Within r²SCAN+U, α-CoSO₄ is found to have a Co 3d orbital occupancy per atom of 7.2, a Co 3d-band center vs. VBM (occupied states) of -2.37 eV, a S 3p orbital occupancy per atom of 1.2, a S 3p-band center vs. VBM (occupied states) of -6.90 eV, an O 2p orbital occupancy per atom of 4.9 and an O 2p-band center vs. VBM (occupied states) of -3.70 eV.
Within DFT (r2SCAN), ThCuSi (thorium copper silicide) (space group P6̄m2) is found to have a ρλ product along the least favorable axis of 15.8 ×10⁻¹⁶ Ω m² and a spin polarization of the current of 8 %.
Within DFT (r2SCAN), NbFe4Al (space group F-43m) is found to have an Im ε_inter at ħω = 3 eV of 17 and an Im ε_inter at ħω = 5 eV of 9.4.
BiInTe (bismuth indium telluride) (space group Pnma) was studied in r²SCAN+rVV10, where its K0 equals 25 GPa.
PtC10N2H10Cl4 (space group C2/m) was studied in hybrid DFT (HSE06), where its calculated direct gap Eg^dir equals 2.01 eV, its calculated band gap with SOC equals 1.74 eV and its calculated direct band gap with SOC equals 1.74 eV.
Within r²SCAN with HSE06 band edges, a magnesium-for-yttrium substitution (Mg(Y)) in YOF (space group Pnma) (remark: further charges may be stable) is found to have an unpaired electron count at charge 0 of 1 and an unpaired electron count at charge -1 of 0.00.
CaLa₂Rh₄As₃ (calcium lanthanum rhodium arsenide) (space group P4̄m2) was studied in DFT (r2SCAN), where its electric field gradient Vzz at Ca equals 3.23 ×10²¹ V/m², its EFG asymmetry (Ca) equals 0.00, its Ca quadrupolar coupling constant CQ (absolute value) equals 3.18 MHz, its highest-frequency Ca NQR line equals 0.682 MHz, its electric field gradient Vzz at La equals -6.20 ×10²¹ V/m² and its EFG asymmetry (La) equals 0.73.
Within r²SCAN+rVV10, Ti₃SiO (space group Cmcm) is found to have a net spin moment of 0.00 μB/atom.
Within DFT (r2SCAN), LaFe2Si (space group R-3m) is found to have a ρλ product along the least favorable axis of 110 ×10⁻¹⁶ Ω m².
Within DFT (r2SCAN), K3NaMo2O8 (space group C2/c) is found to have a vibrational Helmholtz free energy at 50 K of 57 meV per atom, a vibrational Helmholtz free energy at 100 K of 53 meV per atom, a vibrational Helmholtz free energy at 200 K of 37 meV per atom, a vibrational Helmholtz free energy at 298 K of 12 meV per atom, a vibrational Helmholtz free energy at 600 K of -103 meV per atom and a vibrational Helmholtz free energy at 1000 K of -311 meV per atom.
Within DFT (r2SCAN), ordered Mg₀.₅Hg₀.₂₅Cd₀.₂₅S (space group I4̄2m) is found to have an average net Bader charge per Mg atom of 1.68 e, an average net Bader charge per Hg atom of 0.59 e, an average net Bader charge per Cd atom of 0.94 e and an average net Bader charge per S atom of -1.22 e.
Within r²SCAN+rVV10, GaCrTe3 (space group P21/m) is found to have a TN of 119 K, a TMF of 257 K, a ΘCW of 188 K, a bandwidth of the spin-wave dispersion of 70 meV and a maximum magnon velocity of 8.8 km s⁻¹.